DFT results

SnLa3 in Pm-3m, no. 221 by r²SCAN+rVV10 (remark: the magnetic order is undecided) → total spin moment per formula unit 0.62 μB
Pt3CrTe8 in C2/m, no. 12 by HSE06 (remark: other calculations of this phase find no net moment) → magnetic moment 2.80 μB per formula unit
Au2Ti9Si2C4N2 in R-3m, no. 166 by r2SCAN → net moment 0.00 μB/formula unit
Mn2Ti in P6_3/mmc, no. 194 by rVV10 → magnetic moment per formula unit 0.00 μB